## C11H12N4O7S (space group P1)
r2SCAN+rVV10 results
electron effective mass me* at 3° to [110]: 6.5 m_0
electron effective mass me* at 22° to [1−10]: 10 m_0

## VAg2SrS4 (space group I222)
r2SCAN results
density of states at the Fermi level: 0.31 per eV per atom

## RuNbY2Si2 (space group P-4m2)
r2SCAN results
main component Vzz of the EFG tensor at Y: -3.18 ×10²¹ V/m²
asymmetry parameter η of the Y EFG tensor: 0.02
main component Vzz of the EFG tensor at Nb: 1.60 ×10²¹ V/m²
asymmetry parameter η of the Nb EFG tensor: 0.00
size of the Nb NMR quadrupolar coupling CQ: 12.4 MHz
highest Nb NQR frequency: 2.07 MHz

## film of hexagonal LaZn5 (10-10) on orthorhombic perovskite BaTiO3 (100)
r2SCAN+rVV10 results
shortest interatomic distance across the interface: 2.10 Å
interface dipole: -1.02 eV

## NbTi5 (space group Cmmm)
r2SCAN results
mean Bader atomic volume of titanium: 16.2 Å^3
mean Bader atomic volume of niobium: 25.4 Å^3

## AmFe2Ra3O9 (space group P-3m1)
r2SCAN+U results
heat of formation: -2.46 eV atom⁻¹

## Bi (space group Pmmn)
r2SCAN+rVV10 results
nearest-neighbour Bi–Bi distance: 3.07 Å

## ZrMnLa2S6 (space group P21/c), neutral sulfur vacancy, 4e site (0.26, 0.69, 0.44), under S-rich conditions
r2SCAN results
defect formation energy: 4.07 eV